Computed values

Formula & Symmetry & Functional & Paramagnetic Curie–Weiss temperature [K] \\
\hline
NiMgCs2Cl6 & P-3m1 & r²SCAN+U+rVV10 & -4.6 \\